r²SCAN+rVV10 run on C5H4INO in Pna21 finished: oxygen electric field gradient (Vzz) = 14.5 ×10²¹ V/m², EFG asymmetry (O) = 0.41, absolute value of eQV_zz/h at the oxygen nucleus = 8.98 MHz, highest ν_NQR(O) = 2.61 MHz, nitrogen electric field gradient (Vzz) = -8.04 ×10²¹ V/m², EFG asymmetry (N) = 0.09
a dielectric-dependent hybrid+SOC run on LaScO3/K0.5Ag0.5Ta0.25Nb0.75O3 heterostructure on K0.5Ag0.5Ta0.25Nb0.75O3(001) finished: valence band step from K0.5Ag0.5Ta0.25Nb0.75O3 to LaScO3 = -0.365 eV, calculated energy gap of LaScO3 = 6.209 eV, calculated energy gap of K0.5Ag0.5Ta0.25Nb0.75O3 = 2.798 eV
HSE06+D3(BJ) run on C5H8F4N2O in #15, at 1.5 GPa finished: calculated energy band gap = 6.39 eV
DFT (r2SCAN) run on Fe4Ir in #87 finished: critical tensile strain εc at peak stress = 12 %, ideal tensile strength along the c axis = 12.8 GPa
r²SCAN+rVV10 run on Mn2CrTe6 in P-31m finished: manganese electric field gradient (Vzz) = 0.41 ×10²¹ V/m², EFG asymmetry (Mn) = 0.00, absolute value of eQV_zz/h at the manganese nucleus = 3.27 MHz, highest ν_NQR(Mn) = 0.981 MHz, chromium electric field gradient (Vzz) = 0.64 ×10²¹ V/m², EFG asymmetry (Cr) = 0.00
HISS run on Ti6Bi2O in #12 finished: N(E) within ~0.2 eV of EF = 0.540 states/eV per atom
DFT (r2SCAN) run on rubidium tellurite in #12 finished: average atomic basin volume of rubidium from Bader analysis = 27.2 Å³, average atomic basin volume of tellurium from Bader analysis = 26.3 Å³, average atomic basin volume of oxygen from Bader analysis = 19.9 Å³
hybrid DFT (HSE06) run on MgZnSnO4 in #74 finished: calculated direct band gap = 3.94 eV, calculated energy gap including spin-orbit interaction = 3.94 eV, calculated smallest direct gap including spin–orbit coupling (SOC) = 3.94 eV
DFT (r2SCAN) run on AcSb5O12 in R-3m finished: Bader partial charge averaged over Ac sites = 2.38 e, Bader partial charge averaged over Sb sites = 2.68 e, Bader partial charge averaged over O sites = -1.31 e
r²SCAN with HSE06 band edges run on BaTaF7 in #205, F vacancy (V(F)), site 24d at 0.1 0.13 0.77, in the growth that favours it most finished: E_form (EF at midgap) = -1.57 eV
DFT (r2SCAN) run on TiTa6Nb in #38 finished: Drude plasma frequency = 6.47 eV, square root of the mean-square Fermi velocity = 4.56 ×10⁵ m/s, bulk resistivity × electron mean free path = 5.70 ×10⁻¹⁶ Ω m², lowest plasma frequency ωp = 6.38 eV, Drude plasma energy (maximum over directions) = 6.60 eV, product of resistivity and electron mean free path along the most favourable axis = 5.51 ×10⁻¹⁶ Ω m²
hybrid DFT (HSE06) run on Cu2In2SeS3 in #5, (110)-oriented surface, Cu termination above S, from the bulk band edges finished: surface IP = 5.72 eV
DFT (r2SCAN) run on ScPdP in Pnma, (001) surface, 14.9 Å film finished: ⟨dNN⟩ = 2.513 Å, vertical distance between the film's topmost and bottommost nuclei = 13.69 Å, shortest interatomic distance d_min = 2.417 Å
r²SCAN+rVV10 run on In2SeS2 in I41md finished: heat of formation = -0.67 eV/atom
DFT (r2SCAN) run on Pd2Sn in #62 finished: tin electric field gradient (Vzz) = 10.0 ×10²¹ V/m², EFG asymmetry (Sn) = 0.24
DFT (r2SCAN) run on CaAu4Zn2Ga in #166 finished: Fermi-level DOS projected onto Ca 3d orbitals (per eV per Ca atom) = 0.44, Fermi-level DOS projected onto Au 5d orbitals (per eV per Au atom) = 0.083, Fermi-level DOS projected onto Zn 3d orbitals (per eV per Zn atom) = 0.007, Fermi-level DOS projected onto Ga 4s orbitals (per eV per Ga atom) = 0.12, Fermi-level DOS projected onto Ga 4p orbitals (per eV per Ga atom) = 0.48